Computed values

With r2SCAN+U+rVV10, we obtain for Mn3In2Cl8 (C2/m) a cell volume of 710.8 Å³, a number of atoms in the cell of 26 and a volume per atom of 27.34 Å³. With HSE06, we obtain for TiW3CN3 (Pmm2) a cell volume V (Z = 1) of 79.38 Å³. Calculations on BaYAg4 (C2/m) with SG4 yield a volume of the unit cell of 294.4 Å³ and a number of atoms in the cell of 12. With PBEsol, we obtain for CaBe2Ge2-type SrPt2As2 a unit cell volume (10 atoms) of 196.3 Å³ and a volume per atom of 19.63 Å³. With SevenNet-0 (machine-learned potential), we obtain for ordered Hf1.5Ti0.5Pd (P4mm) a unit-cell volume of 112.6 Å³, a number of atoms in the cell of 6 and a volume per atom of 18.77 Å³. With r2SCAN, we obtain for IrAl2Si (P-3m1) a unit cell volume of 117.8 Å³ and a number of formula units Z of 2. With rSCAN, we obtain for ordered Ge0.75Si0.25 (P3m1) a cell volume (4 atoms) of 88.64 Å³. Calculations on CaGd2Te4 (C2/m) with r2SCAN+rVV10 yield a unit cell volume of 490.3 Å³ and a number of atoms in the cell of 14.